Calculated properties

With r2SCAN+U, we obtain for CoPO4 (Pna21) a stiffness matrix element C44 of 7.5 GPa, a stiffness matrix element C55 of 8.1 GPa and a stiffness matrix element C66 of 19.4 GPa.
Calculations on Ag₂MnInS₄ (No. 82) with DFT-r2SCAN yield a stiffness matrix element C11 of 69.5 GPa, a stiffness matrix element C12 of 59.0 GPa, a stiffness matrix element C13 of 56.5 GPa, a stiffness matrix element C33 of 66.5 GPa, a stiffness matrix element C44 of 16.4 GPa and a stiffness matrix element C66 of 20.0 GPa.